r2SCAN with HSE06 band edges run on LiGeSe₂ in P-1, #2, Hᵢ, in the growth that favours it most (remark: further charges may be stable) finished: defect formation enthalpy with the Fermi energy at midgap = 1.21 eV
r2SCAN+rVV10 with dielectric-dependent hybrid r2SCAN band edges run on cubic SiGe (110)/tetragonal AlInP₂ (100) [zincblende (110)] heterointerface, coincidence cell 3 (remark: this method missed its lab check) finished: valence band offset ΔE_v (positive if lower in AlInP₂) = 1.03 eV, conduction band offset ΔE_c (positive if lower in AlInP₂) = -0.33 eV
r²SCAN run on L12 ZrAl3 in Pm-3m finished: plasma energy ħω_p = 6.89 eV, √⟨v_F²⟩ = 8.81 ×10⁵ m/s, ρλ = 9.70 ×10⁻¹⁶ Ω m²
the study of adsorption in HSE06+D4 (starting from r2SCAN's structures) run on KGaSb4 in Pnma, (101) surface finished: CO adsorption energy (HSE06+D4) = -0.31 eV